DFT results

Bi2Sb (space group P-3m1), (01-12) surface plane by r²SCAN+rVV10 → work function 4.16 eV
AlGaZnO4 (space group Imma), Li_{Zn} by r²SCAN with HSE06 band edges (remark: further charges may be stable) → emission width at 300 K (electron capture at charge 0) 0.69 eV
VP2O7 (space group P21), P 2p3/2 core level by HSE06 → binding energy from the valence band top 130.71 eV
Sb3Te4 (space group R-3m) by rev-vdW-DF2 (remark: doubtful) → density of states within about 0.2 eV of the Fermi level 0.507 states/eV per atom
In4CdP4S (space group R3m) by r²SCAN+rVV10 → electron mass (in the ab plane) 0.096 m_e, electron mass (along c) 0.098 m_e
Pt2B(0001) (P63/mmc)/Ti9Se2(010) (Pbam) interface by r²SCAN+rVV10 → work of separation 3.03 J/m², shortest distance across 2.62 Å, contact potential 1.38 eV
Cu2NpO4 (space group C2/m) by r²SCAN → site moments (Cu) -0.14 μB, site moments (Np) 1.26 μB
Sn3Pt2PdLa3 (space group P-62m), 119Sn Mössbauer spectrum by r²SCAN → isomer shift against CaSnO3 or SnO2 (Sn) 1.88 mm/s, quadrupole splitting (Sn) -0.81 mm/s, field gradient Vzz (Sn) 9.50 ×10²¹ V/m², field gradient's asymmetry (Sn) 0.44
GdYBiO2 (space group I4/mmm), random-alloy phase by r²SCAN → mean nearest neighbour distances (Gd–O) 2.26 Å, mean nearest neighbour distances (Y–O) 2.23 Å
Ta4AlC3(0001) (P63/mmc)/BN(0001) (P63/mmc) interface by r²SCAN+rVV10 → shortest distance across 2.24 Å, interface dipole 1.48 eV
Al2Ni9Nb (space group P4/mmm) by r²SCAN → elastic constant (C11) 302 GPa, elastic constant (C12) 164 GPa, elastic constant (C13) 172 GPa, elastic constant (C33) 288 GPa, elastic constant (C44) 147 GPa, elastic constant (C66) 137 GPa
MoCu2O4 (space group Fddd), H_{i} by HSE06 (remark: further charges may be stable) → transition level above valence band (+1/-1) 1.22 eV, transition level below conduction band (+1/-1) 1.32 eV
DyNa3Cl6 (space group P21/c) by r²SCAN+rVV10 → elastic constant (C46) 0.0 GPa
TiCaLa2O6 (space group R-3) by HSE06+BSE (remark: doubtful) → binding energy of the lowest direct exciton 0.983 eV, energy of the lowest bright exciton 4.186 eV, refractive index at 589 nm with excitons 2.174
Ag4La5Ca (space group P4/mmm) by r²SCAN → electrons per atom (filled shells, La 5d) 2.3, band centre from the Fermi level (filled shells, La 5d) -1.46 eV, electrons per atom (filled shells, La 4f) 0.1, band centre from the Fermi level (filled shells, La 4f) -1.33 eV, electrons per atom (filled shells, Ag 4d) 9.7, band centre from the Fermi level (filled shells, Ag 4d) -5.07 eV
ReSm2O5 (space group P4/n), at 300 K by r²SCAN → lattice thermal conductivity within one 100 nm grain (a) 2.7 W/(m K), lattice thermal conductivity within one 100 nm grain (b) 2.7 W/(m K), lattice thermal conductivity within one 100 nm grain (c) 2.9 W/(m K)